Calculated properties

At the r2SCAN+rVV10 level, CsSb2Cl7 (No. 2) shows an energy above hull (E_hull) of 5 meV/atom, a cohesive energy of the solid of 2.94 eV/atom, a mass per unit volume of 3.37 g/cm³ and a heat of formation with spin-orbit effects included of -1.378 eV/atom.
At the r²SCAN level, Cs2NpTa3O12 (No. 166) shows an energy above hull (E_hull) of 12 meV/atom, a cohesive energy of the solid of 6.43 eV/atom, a mass per unit volume of 6.90 g/cm³ and a heat of formation with spin-orbit effects included of -2.918 eV/atom.
At the r2SCAN+rVV10 level, KNH2SeO3 (P21/c) shows an energy above hull (E_hull) of 237 meV/atom, a cohesive energy of the solid of 3.58 eV/atom and a mass per unit volume of 2.89 g/cm³.
According to r²SCAN, Hf2Pd2AlBi (No. 122) has an energy above hull (E_hull) of 16 meV/atom, a cohesive energy of the solid of 5.09 eV/atom, a mass per unit volume of 10.66 g/cm³ and a heat of formation with spin-orbit effects included of -0.604 eV/atom.
At the r2SCAN+rVV10 level, Rb3SmY2Se6 (No. 12) (remark: 4f levels left out) shows an energy above hull (E_hull) of 1 meV/atom and a mass per unit volume of 4.79 g/cm³.
According to r²SCAN, Li5Br4Cl (No. 156) has an energy above hull (E_hull) of 5 meV/atom, a cohesive energy of the solid of 3.25 eV/atom and a mass per unit volume of 2.69 g/cm³.
According to r2SCAN+U+rVV10, Cs3Mn2Br2Cl5 (No. 139) has an energy above hull (E_hull) of 0.0 meV/atom and a mass per unit volume of 3.86 g/cm³.
At the r2SCAN+U+rVV10 level, Co(NH3)2Cl2 (No. 12) shows an energy above hull (E_hull) of 0.0 meV/atom and a mass per unit volume of 2.33 g/cm³. Experiment gives Co(NH3)2Cl2 (α) a density of 2.097 g/cm³.
According to r²SCAN, K4As2O7 (No. 15) has an energy above hull (E_hull) of 0.0 meV/atom, a cohesive energy of the solid of 4.06 eV/atom and a mass per unit volume of 2.91 g/cm³.
At the r2SCAN+U level, LaCr(PO4)2 (No. 147) shows an energy above hull (E_hull) of 21 meV/atom and a mass per unit volume of 4.42 g/cm³.
According to r²SCAN, KBaAu3H6 (R3) has an energy above hull (E_hull) of 74 meV/atom, a cohesive energy of the solid of 2.73 eV/atom, a mass per unit volume of 5.20 g/cm³ and a heat of formation with spin-orbit effects included of -0.264 eV/atom.
According to r²SCAN, Ba8CuAu2 (No. 12) has an energy above hull (E_hull) of 30 meV/atom, a cohesive energy of the solid of 2.75 eV/atom, a mass per unit volume of 4.51 g/cm³ and a heat of formation with spin-orbit effects included of -0.293 eV/atom.
According to r²SCAN, CaZn2(O2)(PO4)2 (No. 60) has an energy above hull (E_hull) of 35 meV/atom, a cohesive energy of the solid of 4.81 eV/atom and a mass per unit volume of 3.20 g/cm³.
At the r2SCAN+U level, Na3Tl3PuI8 (No. 166) shows an energy above hull (E_hull) of 18 meV/atom and a mass per unit volume of 5.22 g/cm³.
According to r²SCAN, LaTiTa3O11 (No. 5) has an energy above hull (E_hull) of 0.0 meV/atom, a cohesive energy of the solid of 7.30 eV/atom, a mass per unit volume of 7.31 g/cm³ and a heat of formation with spin-orbit effects included of -3.316 eV/atom.
According to r2SCAN+rVV10, Tl3SmY2Se6 (C2/m) (remark: 4f levels left out) has an energy above hull (E_hull) of 1 meV/atom, a mass per unit volume of 6.78 g/cm³ and a heat of formation with spin-orbit effects included of -1.572 eV/atom.
At the r2SCAN+rVV10 level, Na2TmSbSe4 (No. 10) (remark: 4f levels left out) shows an energy above hull (E_hull) of 13 meV/atom, a mass per unit volume of 5.44 g/cm³ and a heat of formation with spin-orbit effects included of -1.350 eV/atom.
According to r²SCAN, NaBa2ReO6 (Fm-3m) has an energy above hull (E_hull) of 0.0 meV/atom, a cohesive energy of the solid of 5.52 eV/atom, a mass per unit volume of 6.74 g/cm³ and a heat of formation with spin-orbit effects included of -2.541 eV/atom.
At the r²SCAN level, CsAcF4 (No. 123) shows an energy above hull (E_hull) of 25 meV/atom, a cohesive energy of the solid of 5.29 eV/atom, a mass per unit volume of 5.71 g/cm³ and a heat of formation with spin-orbit effects included of -3.997 eV/atom.
According to r²SCAN, LaPuS3 (No. 62) has an energy above hull (E_hull) of 0.0 meV/atom, a cohesive energy of the solid of 5.55 eV/atom, a mass per unit volume of 6.59 g/cm³ and a heat of formation with spin-orbit effects included of -2.331 eV/atom.
According to r²SCAN, Ba2PaIrO6 (No. 225) has an energy above hull (E_hull) of 12 meV/atom, a cohesive energy of the solid of 6.34 eV/atom, a mass per unit volume of 8.80 g/cm³ and a heat of formation with spin-orbit effects included of -2.895 eV/atom.
According to r²SCAN, NaCuSc2Se4 (No. 63) has an energy above hull (E_hull) of 23 meV/atom, a cohesive energy of the solid of 4.44 eV/atom and a mass per unit volume of 4.72 g/cm³.
At the r²SCAN level, Zn2GeSiN4 (No. 82) shows an energy above hull (E_hull) of 9 meV/atom, a cohesive energy of the solid of 4.47 eV/atom and a mass per unit volume of 5.55 g/cm³.
At the r2SCAN+U level, Hg2NiTeO6 (No. 148) shows an energy above hull (E_hull) of 39 meV/atom, a mass per unit volume of 9.54 g/cm³ and a heat of formation with spin-orbit effects included of -0.900 eV/atom.
At the r2SCAN+rVV10 level, C7H3CdNO4 (P21/c) shows an energy above hull (E_hull) of 211 meV/atom, a cohesive energy of the solid of 5.43 eV/atom and a mass per unit volume of 2.78 g/cm³.
According to r²SCAN, Ho(CO3)(OH) (No. 19) (remark: 4f levels left out) has an energy above hull (E_hull) of 0.0 meV/atom and a mass per unit volume of 5.74 g/cm³.
At the r²SCAN level, Li4ScF7 (No. 216) shows an energy above hull (E_hull) of 21 meV/atom, a cohesive energy of the solid of 4.89 eV/atom and a mass per unit volume of 2.31 g/cm³.
According to r2SCAN+rVV10, Mn2Ga2S5 (No. 164) has an energy above hull (E_hull) of 14 meV/atom, a cohesive energy of the solid of 4.10 eV/atom and a mass per unit volume of 3.83 g/cm³. In experiments on it, the density is 3.73 g/cm³ (trigonal).
According to r²SCAN, RhGeSe (No. 4) has an energy above hull (E_hull) of 60 meV/atom, a cohesive energy of the solid of 4.47 eV/atom and a mass per unit volume of 7.88 g/cm³.
According to r2SCAN+U, NaAc2WO6 (No. 148) has an energy above hull (E_hull) of 0.0 meV/atom and a mass per unit volume of 8.95 g/cm³.
According to r²SCAN, SrRhF6 (No. 148) has an energy above hull (E_hull) of 0.0 meV/atom, a cohesive energy of the solid of 4.28 eV/atom and a mass per unit volume of 4.96 g/cm³.
At the r2SCAN+rVV10 level, Rb2CuAsCl6 (No. 225) shows an energy above hull (E_hull) of 18 meV/atom, a cohesive energy of the solid of 3.11 eV/atom and a mass per unit volume of 3.53 g/cm³.